Simulation summary

PBEsol, with the gap widened to HSE06's run on HgBeTe2 [I-42d], carriers: holes finished: electronic dielectric constant with a scissor shift to the HSE06 band gap = 9.1, total (electronic + ionic) dielectric constant with the gap shifted to that of HSE06 = 13.1
PBEsol, with the gap widened to HSE06's run on SrZnO2 [Pnma] finished: electronic dielectric constant with a scissor shift to the HSE06 band gap = 3.7, total (electronic + ionic) dielectric constant with the gap shifted to that of HSE06 = 14.0